First-principles data

W2RuAg [P4/mmm, no. 123] was studied in r²SCAN-L, where its cell volume V (4 atoms) equals 62.10 Å³ and its volume per atom equals 15.53 Å³.

UGa2 [P6/mmm, no. 191] was studied in r²SCAN, where its cell volume V equals 63.87 Å³ and its number of formula units Z equals 1.